Simulation summary

crystal & space group & theory & 4s-projected electron count per Ge site in the occupied bands & occupied Ge 4s band centre relative to E$_{F}$ [eV] & 4p-projected electron count per Ge site in the occupied bands & 5s-projected electron count per Sb site in the occupied bands & occupied Sb 5s band centre relative to E$_{F}$ [eV] & 5p-projected electron count per Sb site in the occupied bands \\
\hline
Ge3SbTe6 & P21/m & r2SCAN+rVV10 & 1.8 & -7.72 & 2.3 & 1.9 & -9.14 & 2.9 \\